Computed values

formula  space group  theory  remark  result
Ga₆SbBi₅  #8  PET-MAD-S 1.6 (machine-learned potential)  -  unit cell volume 758.1 Å³; number of formula units Z 2; volume per atom 31.59 Å³
Cs₂Ni₂O₃F₂  #12  PBE+U  -  unit cell volume 723.6 Å³; number of formula units Z 4
Cu₂InGaTe₄  #82  r2SCAN meta-GGA  -  unit cell volume 460.3 Å³; number of formula units Z 2
BaHTeI  #186  DFT-LDA  doubtful: it relaxed to a cell whose proportions differ from the given one's by over 8%  unit cell volume 261.2 Å³; number of atoms in the cell 8
CuAu-ordered copper aluminum diselenide  -  DFT-LDA  -  unit cell volume 80.86 Å³; number of atoms in the cell 4
Ca₄PBiO  #107  SevenNet-0 (machine-learned potential)  -  unit cell volume (Z = 2) 348.8 Å³
MoSSe  P-3m1  r2SCAN+rVV10  -  unit cell volume (6 atoms) 117.3 Å³
ScPd₆Bi  #123  MACE-MPA-0 (machine-learned potential)  -  unit cell volume 136.0 Å³; number of atoms in the cell 8
hexagonal lithium phosphide  -  r2SCAN meta-GGA  -  unit cell volume 118.3 Å³; number of formula units Z 2
Sc₃CAs  #63  r2SCAN meta-GGA  -  unit cell volume 346.5 Å³; number of atoms in the cell 20
ZrVGe₂  #123  DFT-LDA  -  unit cell volume (4 atoms) 69.53 Å³; volume per atom 17.38 Å³
ZnCoF₄  #65  DFT (PBEsol)  -  unit cell volume (Z = 2) 138.6 Å³
W₂CoCu  #25  r2SCAN+rVV10  -  unit cell volume 52.50 Å³; number of formula units Z 1
Li₃TcN₃  #14  r2SCAN meta-GGA  -  unit cell volume (Z = 4) 319.5 Å³
CoFe  #166  MACE-MPA-0 (machine-learned potential)  -  unit cell volume (hexagonal axes, Z = 3) 69.49 Å³
Sc₄CuAu₃  #166  r2SCAN meta-GGA  -  unit cell volume (hexagonal axes) 452.6 Å³; number of atoms in the cell 24
GdC₂ (gadolinium dicarbide)  #15  PET-OMat-S (machine-learned potential)  -  unit cell volume (12 atoms) 177.0 Å³
Ag₄In  #12  r2SCAN meta-GGA  -  unit cell volume (10 atoms) 181.3 Å³; volume per atom 18.13 Å³
InAl2As3  P3m1  PET-OMat-S (machine-learned potential)  -  unit cell volume (Z = 1) 152.7 Å³
GeSi₃C₃Sn  #25  PET-OMAD-S (machine-learned potential)  -  unit cell volume 108.7 Å³; number of atoms in the cell 8
ErCl₃ (erbium chloride)  #12  BLYP  it relaxed far from the starting structure  unit cell volume (Z = 4) 946.6 Å³
Sr₂AgAuPd₂Si₄  #21  MS1  -  unit cell volume 381.0 Å³; number of atoms in the cell 20
Co₆Zn₂CdSi₃  #65  HSE12  -  unit cell volume 270.5 Å³; number of atoms in the cell 24
Sr₅N₂Se₂  #12  SG4  -  unit cell volume 463.9 Å³; number of atoms in the cell 18; volume per atom 25.77 Å³
Li3Ni4Si2  P-3m1  r2SCAN meta-GGA  -  unit cell volume (9 atoms) 96.57 Å³; volume per atom 10.73 Å³
HfV2Mn3  P4/mmm  SevenNet-0 (machine-learned potential)  -  unit cell volume (6 atoms) 78.19 Å³
PtPdNi₂  #47  DFT (PBE)  -  unit cell volume (Z = 1) 53.28 Å³; volume per atom 13.32 Å³
Ga₂SeTe₂  #44  PET-OMAD-S+D3(BJ) (machine-learned potential)  -  unit cell volume (Z = 2) 268.7 Å³; volume per atom 26.87 Å³
La₂SnAs  #166  r2SCAN+rVV10  -  unit cell volume (hexagonal axes, Z = 3) 384.0 Å³
Cu₂ZnGeTe₂Se₂  #1  SevenNet-l3i5 (machine-learned potential)  -  unit cell volume 200.9 Å³; number of atoms in the cell 8
Ti₂CO₆  #21  DFT (PBEsol)  -  unit cell volume (18 atoms) 271.6 Å³
Al₃As₂P  #36  RPBE  -  unit cell volume 556.5 Å³; number of formula units Z 4